Computed values

crystal & symmetry & method & result \\
\hline
La2MgMoO6 & P-1, No. 2 & r2SCAN+U & unit cell volume 126.8 Å³; number of atoms in the cell 10 \\
Ga5P2As2Sb & R3m, No. 160 & GFN1-xTB (tight binding) & unit cell volume (hexagonal axes) 729.4 Å³; number of formula units Z 3; volume per atom 24.31 Å³ \\
Sn2GeWSe5 & Pc, No. 7 & HSE06+D3 & cell volume V 837.4 Å³; number of formula units Z 4; volume per atom 23.26 Å³ \\
Sr2IrCu & R3m, No. 160 & r2SCAN+rVV10 & unit cell volume (hexagonal axes, Z = 3) 365.8 Å³ \\
Li2ZnSiSe2S2 & C2, No. 5 & HSE06 & volume of the unit cell (16 atoms) 337.2 Å³ \\
K2TiF4Cl2 & C2/m, No. 12 & mBEEF & conventional cell volume (18 atoms) 355.7 Å³ \\
CaBeSiO4 & I-4, No. 82 & HSE06 & cell volume V (14 atoms) 161.8 Å³ \\
SrCl2·2H2O & C2/c & r2SCAN+rVV10 & volume of the unit cell 469.8 Å³; number of formula units Z 4 \\